DFT results

formula; symmetry; theory; remark; result
CeTa2O6; P4/mmm; r2SCAN; -; "unit cell volume 124.4 Å³; number of formula units Z 1; volume per atom 13.82 Å³"
CaAg6Sn2; P4/mmm; MACE-MPA-0 (machine-learned potential); -; "unit cell volume 199.1 Å³; number of atoms in the cell 9; volume per atom 22.12 Å³"
WFe5Al4; P4/mmm; EAM (force field); doubtful: it relaxed to a cell whose proportions differ from the given one's by over 8%; "unit cell volume 135.9 Å³; number of atoms in the cell 10; volume per atom 13.59 Å³"
NaSb; P21/c; r2SCAN+D4; -; "unit cell volume 470.2 Å³; number of formula units Z 8"
Ni2Al3; I4/mmm; HSE06; -; "unit cell volume 125.1 Å³; number of formula units Z 2"
CuAlGeSe4; I-4; HSE06; -; "unit cell volume 337.3 Å³; number of atoms in the cell 14; volume per atom 24.09 Å³"
TeS2; R-3m; optPBE-vdW; -; "unit cell volume (hexagonal axes) 235.8 Å³; number of atoms in the cell 9; volume per atom 26.19 Å³"
TiIr3Si3Ge; Pm; vdW-DF-cx; -; "unit cell volume 121.1 Å³; number of formula units Z 1; volume per atom 15.14 Å³"
Pb2Sn2SeS3; Cmmm; r2SCAN+rVV10+SOC; -; "unit cell volume 412.1 Å³; number of formula units Z 2; volume per atom 25.75 Å³"
Mg3Al; Fm-3m; revTPSS; -; "unit cell volume (Z = 4) 328.7 Å³; volume per atom 20.54 Å³"
potassium metaperiodate (KIO4); I41/a; PBE; -; "unit cell volume (24 atoms) 448.6 Å³; volume per atom 18.69 Å³"
MnAgAl2; P4/mmm; PET-OMat-S (machine-learned potential); -; "unit cell volume 59.30 Å³; number of atoms in the cell 4"
Sc2AuAl; P4/mmm; mBEEF; -; "unit cell volume 77.75 Å³; number of atoms in the cell 4"
farringtonite (Mg3P2O8); -; SevenNet-0 (machine-learned potential); -; "unit cell volume 329.5 Å³; number of formula units Z 2"
CuNbO3; R-3c; r2SCAN; -; "unit cell volume (hexagonal axes) 330.6 Å³; number of atoms in the cell 30"
Co2MnSn; Fm-3m; HSE06; -; unit cell volume (16 atoms) 234.7 Å³
BeWN2; Pbca; r2SCANh; -; unit cell volume (Z = 8) 284.5 Å³
Ti2Ta2AlC3; P63mc; r2SCAN; -; "unit cell volume 197.6 Å³; number of formula units Z 2"
AgBiCdSe3; P3m1; r2SCAN+rVV10; -; "unit cell volume 143.9 Å³; number of formula units Z 1; volume per atom 23.99 Å³"
Li3BF2; P-6m2; r2SCAN+rVV10; -; unit cell volume (12 atoms) 111.6 Å³
ZrCdGa2; P4/mmm; HSE06; -; "unit cell volume 73.27 Å³; number of atoms in the cell 4"
hcp Au; P63/mmc; EAM (force field); -; "unit cell volume 34.06 Å³; number of atoms in the cell 2; volume per atom 17.03 Å³"
GeSi4H2; P-3m1; r2SCAN+D4; -; unit cell volume (14 atoms) 252.3 Å³
Mg3Pd3Zn2; Immm; r2SCAN+rVV10; -; "unit cell volume 242.6 Å³; number of atoms in the cell 16"